Task: estimate the DFT (LDA) result for TiWS2Te2 (space group P-6m2).
Answer: magnetic moment 0.00 μB per formula unit

Task: estimate the DFT-r2SCAN result for Ir3TlO6 (space group Cmcm, #63).
Answer: magnetic moment 0.6 μB per formula unit

Q: What does DFT-r2SCAN give for Hf3LiN4 (space group Pm-3m, #221)?
A: The magnetic moment is 0.00 μB per formula unit.

Q: What does DFT-r2SCAN give for Li2EuGeS4 (space group I-42m) (remark: other calculations of this phase find no net moment)?
A: The magnetic moment is 7.00 μB per formula unit.

Task: estimate the SCAN result for AlCsSe2 (space group C2/c, #15).
Answer: magnetic moment 0.00 μB per formula unit

Q: What does mBEEF give for Ga5FeU (space group P4/mmm, #123) (remark: doubtful; other calculations of this phase find no net moment)?
A: The magnetic moment is 1.04 μB per formula unit.

Task: estimate the DFT-PBEsol result for ilmenite VCoO3 (space group R-3, #148) (remark: other calculations of this phase find no net moment).
Answer: magnetic moment 2.0 μB per formula unit

Task: estimate the DFT-HSE06 result for Zn2HgTe3 (space group Cc, #9).
Answer: magnetic moment 0.00 μB per formula unit

Task: estimate the r²SCAN+U result for PuBaRbBr6 (space group P-31c, #163).
Answer: magnetic moment 5.00 μB per formula unit

Q: What does DFT-r2SCAN give for MnUBa2S4O2 (space group I4/mmm, #139) (remark: another spin order may be lower)?
A: The magnetic moment is 5.0 μB per formula unit.

Q: What does DFT-PBE give for B2 RhGd?
A: The magnetic moment is 0.00 μB per formula unit.

Q: What does PBEsol+U give for TaAlMn2O6 (space group Fm-3m, #225) (remark: not the ground state)?
A: The magnetic moment is 10.0 μB per formula unit.

Task: estimate the DFT-r2SCAN result for Zn3YP3 (space group P63/mmc, #194).
Answer: magnetic moment 0.00 μB per formula unit

Q: What does DFT-r2SCAN give for BiLa2H3 (space group P-3m1, #164)?
A: The magnetic moment is 0.00 μB per formula unit.

Task: estimate the r²SCAN+rVV10 result for Ba3ZnP3 (space group Cmce).
Answer: magnetic moment 0.58 μB per formula unit

Q: What does r²SCAN+rVV10 give for PdRb2S6 (space group C2/m, #12)?
A: The magnetic moment is 0.00 μB per formula unit.

Task: estimate the r²SCAN+U result for CoBa4O5 (space group Cmcm, #63).
Answer: magnetic moment 0.00 μB per formula unit

Task: estimate the r²SCAN+rVV10 result for NaKRb (space group Imma, #74).
Answer: magnetic moment 0.00 μB per formula unit

Task: estimate the DFT-PBE result for AlInPt2 (space group I4/mcm, #140).
Answer: magnetic moment 0.00 μB per formula unit

Q: What does optB86b-vdW give for ilmenite-type cadmium metagermanate?
A: The magnetic moment is 0.00 μB per formula unit.

Task: estimate the DFT-r2SCAN result for Sn13Nb (space group P2/m, #10) (remark: the magnetic order is undecided).
Answer: magnetic moment 0.43 μB per formula unit

Task: estimate the r²SCAN+rVV10 result for ZnAu3Na2 (space group R-3m, #166).
Answer: magnetic moment 0.00 μB per formula unit

Task: estimate the r²SCANh result for Ti16Zn16O47S (space group P1, #1).
Answer: magnetic moment 0.00 μB per formula unit

Task: estimate the RPBE result for BaYMn2O5 (space group P4/mmm) (remark: not the ground state).
Answer: magnetic moment 7.90 μB per formula unit